Compound	Space group	Theory	Result
In2Au8Sb	C2/m	DFT-PBEsol	volume of the unit cell (Z = 2) 427.0 Å³
fluorite-type PtSn2	Fm-3m	DFT (r2SCAN)	cell volume V (Z = 4) 273.2 Å³
InB2NSb2	P3m1	hybrid DFT (HSE06)	volume of the unit cell 104.3 Å³; number of atoms in the cell 6; volume per atom 17.39 Å³
Ga2PSb	Cm	DFT (LDA)	unit-cell volume 377.5 Å³; number of formula units Z 4
Sn2Ni2TiHf	P-4m2	DFT-PBEsol	unit-cell volume 105.7 Å³; number of formula units Z 1; volume per atom 17.62 Å³
Ga3AlN4	P-43m	DFT (r2SCAN)	unit cell volume (8 atoms) 89.41 Å³
TiPbAg2F8	P2/m	DFT (r2SCAN)	unit cell volume 180.2 Å³; number of formula units Z 1
Ir2Pt3PdSi3	Amm2	BLYP	cell volume V (18 atoms) 284.0 Å³; volume per atom 15.78 Å³
CuMg3Ca	Pnma	DFT (r2SCAN)	cell volume V 464.6 Å³; number of atoms in the cell 20
In2GaScP4	P3m1	DFT-PBEsol	volume of the unit cell (8 atoms) 192.9 Å³; volume per atom 24.11 Å³
Sc4PS3	Pm-3m	DFT (r2SCAN)	cell volume (8 atoms) 144.1 Å³
InBa3P3	Cmce	DFT (r2SCAN)	conventional cell volume 1824 Å³; number of atoms in the cell 56